First-principles data

Compound, Symmetry, System, Method, Remark, Result
Y5Te7, C2/m, -, GAM, -, average DOS within approximately ±0.4 eV of the Fermi level 0.310 states/eV per atom
RbAg2PS4, I-42m, -, r2SCAN shifted to the HSE06 gap, -, RI (long-wavelength limit) 2.29; clamped-ion dielectric permittivity ε(∞) 5.22; refractive index at 589 nm 2.40; Δn(λ → ∞) 0.124; refractive-index anisotropy at 589 nm 0.136; direct optical absorption onset E_onset at 1 μm⁻¹ 3.42 eV
Cu2GeSe3, Cc, "Ge antisite on the Se site (GeSe), site 4a at 0.38 0.08 0.13, in the growth that favours it most", r2SCAN with HSE06 band edges, further charges may be stable, defect formation energy of the -2 charge state for EF at the valence band edge 1.87 eV
BaPtAu4, Cmmm, at 4 GPa, r²SCAN, -, lowest zone-center optical phonon frequency (negative if imaginary) 52.15 cm^-1